HSE12s gives CrPt3S8 [C2/m] a theoretical band gap of 0.0 eV.
DD-RSH-CAM with spin-orbit coupling gives Nb₂TiUO₁₀ [Fddd] a theoretical band gap of 5.5 eV.
HSE06 gives Pb3MgO [Pm-3m] a theoretical band gap of 0.0 eV.
HSE06 predicts that Cu₂AgRb₃F₉ [P3̄m1] has a theoretical band gap of 0.4 eV.
HSE06 gives a randomly substituted solid solution of (GaₓAs₁₋ₓ)₂O₃ (x = 0.625) [C2/m] (remark: The cell didn't keep the structure that is given, since its atoms moved up to 1.5 Å from their sites, so its values are those of a distorted form) a theoretical band gap of 3.9 eV.
HSE06 predicts that Zn₂PbF₆ [P3̄1m] has a theoretical band gap of 5.7 eV.
r2SCAN gives distrontium cerate [Pbam] a theoretical band gap of 2.5 eV.
r2SCAN gives RhBaKH₆ [F4̄3m] a theoretical band gap of 3.2 eV.
HSE06 predicts that SrCaAuGa [R3m] (on the lattice of SrCaRhGa) has a theoretical band gap of 0.0 eV.
rev-vdW-DF2 predicts that 2H-tin disulfide (uniaxially strained by +1.6% along [112̄0]) has a theoretical band gap of 1.0 eV. Experimentally, unstrained SnS2 (hexagonal, P-3m1) has a band gap of 2.22 eV (300 K).
HSE12 predicts that Ti5Pt3Ni2Ge5 [C2] (at 15 GPa) has a theoretical band gap of 1.2 eV.
r2SCAN+D3(BJ)-ATM predicts that Lu₂MgSiO₆ [R3̄] has a theoretical band gap of 6.0 eV.
r2SCAN predicts that Nb₂Sc₂N₅H [C2] has a theoretical band gap of 0.0 eV.
HSE06 gives Sr2Ag4InBi3 [P-4m2] a theoretical band gap of 0.0 eV.
r2SCAN gives Cu₃NiY₃ [C2/m] a theoretical band gap of 0.0 eV.
HSE06 gives SrMgO4 [C2] a theoretical band gap of 5.0 eV.